First-principles data

When IrGe2 (Pnnm) is calculated with HSE06 hybrid DFT, the calculated electronic band gap is 0.00 eV.
When ZnSnP₂O₇ (P1̄, no. 2) is calculated with r2SCAN meta-GGA, the Zn 3d electron count per atom (filled states) is 9.9, the occupied Zn 3d band centre relative to the VBM is -5.43 eV, the Sn 5s electron count per atom (filled states) is 1.7, the occupied Sn 5s band centre relative to the VBM is -3.48 eV, the Sn 5p electron count per atom (filled states) is 1.1 and the occupied Sn 5p band centre relative to the VBM is -4.02 eV.
When Cs₂SrHg₂I₆ (C2/m, no. 12) is calculated with r2SCAN+rVV10, the nearest-neighbour Hg–Hg distance is 2.63 Å, the Hg–I nearest-neighbor distance is 2.87 Å, the Sr–I nearest-neighbor distance is 3.25 Å and the Cs–I nearest-neighbor distance is 3.84 Å.
When Zr3Nb2Ga3 (P63/mcm) is calculated with r2SCAN meta-GGA, the g(EF) is 0.45 per eV per atom.
We ran r2SCAN meta-GGA on Hg₄Bi₇Sb (P3m1, no. 156) and found that its volumetric mass density is 9.911 g/cc, its ⟨dNN⟩ is 3.115 Å, its a-axis lattice constant is 8.986 Å, its c is 5.719 Å, its average distance from Sb to its 6 nearest neighbors is 3.119 Å and its average distance from Bi to its 6 nearest neighbors is 3.197 Å.
We ran r2SCAN meta-GGA on the Rb₃LiGe₂Si₂ (0 1 0) surface (Pnma, no. 62) and found that its surface formation energy is 0.33 J m-2.
When La₂IrPt₃Sb₄ (P4̄m2, no. 115) is calculated with r2SCAN meta-GGA, the Fermi-level density of states g(EF) in the presence of SOC is 0.40 per eV per atom.
We ran r2SCAN meta-GGA on a self-trapped hole in SrCF (C2/m) and found that its polaron stabilization energy is 0.85 eV, its energy level above the valence band maximum is 1.83 eV and its lattice deformation energy is 0.98 eV.
When WMoRu₂ (P4/mmm, no. 123) is calculated with r2SCAN meta-GGA, the E_form is 0.08 eV per atom.
When Se-S-Ge glass (33 at.% S and 10 at.% Ge, balance Se) is calculated with r2SCAN+rVV10 (remark: a learned potential made the glass), the constant-volume specific heat (harmonic approximation, 100 K) is 0.251 J g⁻¹ K⁻¹, the constant-volume specific heat (harmonic approximation, 150 K) is 0.306 J g⁻¹ K⁻¹, the constant-volume specific heat (harmonic approximation, 200 K) is 0.337 J g⁻¹ K⁻¹, the constant-volume specific heat (harmonic approximation, 250 K) is 0.355 J g⁻¹ K⁻¹, the constant-volume specific heat (harmonic approximation, 300 K) is 0.366 J g⁻¹ K⁻¹ and the constant-volume specific heat (harmonic approximation, 400 K) is 0.379 J g⁻¹ K⁻¹.
When La on Ba's site in BaSn2O3 (C2/c) is calculated with r2SCAN with HSE06 band edges (remark: further charges may be stable), the charge-state transition level (0/+) referenced to the VBM is 1.59 eV.
When Ni4Rh2Pt3 (C2/m) is calculated with r2SCAN meta-GGA, the net magnetization is 0.74 μB/atom.
We ran PET-OMat-S (machine-learned potential) on W₂Co₃Al (Cmmm, no. 65) (-2.4% biaxial strain in the (001) plane) and found that its frequency of the lowest Γ-point optical mode (negative values denote imaginary frequencies) is 55.42 cm^-1.
We ran r2SCAN meta-GGA on AgTiF₅ (Immm, no. 71) (remark: has imaginary modes) and found that its static dielectric constant κ is 17.4.
We ran DD-RSH-CAM on Zn on Hg's site in HgZnS2 (P-4m2) (remark: further charges may be stable) and found that its charge-state transition level (0/2+) referenced to the VBM is 0.01 eV and its charge-state transition level (0/2+) under the CBM is 1.90 eV.
We ran HSE06 hybrid DFT on BaAg₂SiSe₄ (I222, no. 23) and found that its calculated electronic band gap is 1.22 eV. Measurements on BaAg2SiSe4 (tetragonal, I-42m) find a band gap of 1.83 eV.